Crystal; Symmetry; Theory; Remark; Result
Hf2CoNi6; C2/m; r2SCAN+SOC; -; "anisotropy constant K 0.18 MJ/m³; MCA energy 0.12 meV per magnetic atom; μ₀H_K 1.9 T; magnetic hardness parameter 2.03; theoretical (BH)_max 11 kJ/m³; spin magnetisation 0.23 T"
tetragonal CaLa2SnN; P4/mmm; revTPSS; doubtful: it includes the strain energy of another functional's geometry; ΔEf -1.0 eV/atom